Sc2BiAs (R-3m) by optB88-vdW => density of states within about 0.2 eV of the Fermi level 0.244 states/eV per atom, mean Fermi velocity 5.468 10⁵ m/s
UFeGa5 (P4/mmm) by r2SCAN => field gradient Vzz (Fe) -1.97 ×10²¹ V/m², field gradient's asymmetry (Fe) 0.00
SbB3O6 (C2), at a temperature of 600 K by r2SCAN => median speed (heat carriers) 3.5 km/s
RuIrZn (I4mm) by r2SCAN => nearest neighbours (Ru–Ir) 2.59 Å, nearest neighbours (Zn–Zn) 2.72 Å
molybdenum(VI) oxide (Pnna), neutral V_O center (next to 1 Mo), O-rich environment, 32 atoms per supercell by HSE06 (remark: doubtful: it includes the strain energy of another functional's geometry) => formation energy 3.77 eV
Hf5Pd (P4/mmm) by PBEsol => lowest optical phonon at the zone centre (negative if imaginary) 54.30 cm⁻¹
TlYSe2 (P63/mmc) by r2SCAN+rVV10 shifted to the HSE06 gap => refractive index at 589 nm (across c) 2.90, refractive index at 589 nm (along c) 3.03
Fr2Tl3I5 (C2/m), (010) slab, slab thickness = 10.1 Å by HSE06 => surface ionization energy 5.31 eV
LaCu5Zn7 (Imm2) by r2SCAN => colour CIELAB (L*) 85, colour CIELAB (a*) -1, colour CIELAB (b*) 3, colour CIELAB (C*) 3
Zr4Ta2SiC4 (C2/m), at 4 GPa by HSE06 => calculated band gap 0.00 eV
Sr2FeTcO6 (I4/m) by r2SCAN+U => mean Bader charge (Sr) 1.64 e, mean Bader charge (Fe) 1.91 e, mean Bader charge (Tc) 2.34 e, mean Bader charge (O) -1.25 e
Mn4RhCo3 (I4/mmm) by PET-OMat-S (machine-learned potential) => bulk modulus 192 GPa
Li3CrPu2S6 (C2/m) by r2SCAN => distance to the next valence band of its spin 0.03 eV
Cs2RuO2Cl4 (I4/mmm) by PBEsol => volume 28.3 Å³/atom
CsK3Ag2Sb2 (Pm) by HSE06 => density 3.964 g/cm³, mean distance to the nearest neighbour 3.187 Å, lattice constant a 6.639 Å, lattice constant b 6.442 Å, lattice constant c 7.176 Å, β of the conventional cell 104.5 °
ordered Mg0.8Zn0.2Se (Cmc21), ion: Mn2+ by r2SCAN+U, scaled to measurement => energy of Mn²⁺'s emission from r2SCAN+U 2.362 eV
C24H22N2O4 (P-1) by r2SCAN+D3(BJ) => lowest optical phonon at the zone centre (negative if imaginary) 24.34 cm⁻¹
PbU2S5 (P21/c) by r2SCAN => other spins edge below the valence band top 1.00 eV, other spins edge above the conduction band bottom 0.82 eV
RbCe2CuS4 (Cmcm) by r2SCAN+rVV10 => hole mass (along a) 24 m_e
Nb2F5 (Im-3m) by r2SCAN => bulk modulus 75 GPa
ScPuCl5 (C2/c) by HSE06 => calculated least direct gap 0.67 eV
zinc-blende InP (F-43m), Mo on In's site by DD-RSH-CAM => emission width at 300 K (hole capture at charge 0) 0.20 eV
BiTeS (C2/m) by r2SCAN+rVV10 (remark: has imaginary modes; without LO-TO splitting) => highest zone-center phonon 275 cm-1
MnRuP4 (P2/m) by PBEsol => formation energy -0.61 eV/atom